DFT results

Ga₄Zn₃PdCa₂ [P4̄m2, No. 115] by r2SCAN meta-GGA => ωp 5.92 eV, vF,rms 8.00 ×10⁵ m/s, ρ·λ 11.7 ×10⁻¹⁶ Ω m², smallest principal plasma frequency 4.77 eV, plasma frequency along the direction where it is highest 6.42 eV, ρλ along the most favorable axis 9.85 ×10⁻¹⁶ Ω m²
MoK₂Cl₆ [C2/m, No. 12] by r2SCAN+U+rVV10 => hole mass along an axis tilted 22° from [101] 2.4 m0, hole effective mass along the b axis 5.3 m0, hole mass along an axis tilted 11° from [101̄] 5.9 m0
Sr3Ag8Al3 [C2/m] by r2SCAN meta-GGA => Sr-4d N(EF) per eV per Sr atom 0.56, Ag-4d N(EF) per eV per Ag atom 0.047, Al-3p N(EF) per eV per Al atom 0.68
Al₉Ir₃Lu₂ [Cmcm, No. 63], (1 1 0) surface by r2SCAN meta-GGA => WF 4.48 eV
K3NaU2Te6 [C2/m] by r2SCAN+rVV10 => ΔHf -1.21 eV per atom
SnIn₂Pd₃Sc₃ [Amm2, No. 38] by r2SCAN meta-GGA => DOS(EF) (with SOC) 0.45 per eV per atom
BaCa3Ge4O12 [Pm], -2.4% biaxial strain in the (100) plane by LC-ωPBE => computed minimum direct energy gap 8.995 eV
UScRb₂Se₄ [P2/m, No. 10] by r2SCAN+rVV10 => E_hull 19 meV/atom, cohesive energy Ec 4.56 eV per atom, mass density 5.40 g cm⁻³, formation energy with SOC -1.711 eV per atom